DFT results

hexagonal MgHfInC (P-6m2) by SevenNet-l3i5 (machine-learned potential) -> unit cell volume (Z = 2) 145.7 Å³, volume per atom 18.21 Å³
trigonal In2GaSb3 (P3m1) by PET-OMat-S (machine-learned potential) -> volume of the conventional unit cell (6 atoms) 206.5 Å³
BeCd5Se2Te4 (P3m1) by PET-OMat-S (machine-learned potential) -> unit cell volume 382.0 Å³, number of formula units Z 1
trigonal TaW3C2N2 (P3m1) by r2SCAN -> unit cell volume 83.75 Å³, number of formula units Z 1